Calculated properties

Y2Si4CN6 (space group P2_1/c, No. 14) (site: Y1) was studied in r²SCAN+U, at the excited state's structure, where its depth of Ce³⁺'s 5d level below the conduction band equals 0.84 eV.